{"formula": "Y2MgGe2", "sg": "P4/mbm", "xc": "r²SCAN", "ρ (I ∥ a) at room temperature [micro-ohm cm]": 41, "ρ (I ∥ c) at room temperature [micro-ohm cm]": 24}
{"formula": "tetragonal Al4InRh5", "sg": "P4/mmm, No. 123", "xc": "r²SCAN", "ρ (I ∥ a) at room temperature [micro-ohm cm]": 6.2, "ρ (I ∥ c) at room temperature [micro-ohm cm]": 7.0}